First-principles data

Compound; Symmetry; Functional; Electronic part of the relative permittivity (εel); Vibrational part of the static dielectric constant; Real part of the refractive index; Birefringence magnitude; sub-gap reflectivity R; Optical polarizability [Å³ per formula unit]
BaIn2Te2Se2; Cccm; r2SCAN and r2SCAN+rVV10; 6.57; 4.05; 2.56; 0.493; 0.192; 37.7
monoclinic titanium trifluoride; No. 15; r2SCAN+U and HSE06; 2.36; 4.26; 1.54; 0.023; 0.045; 4.12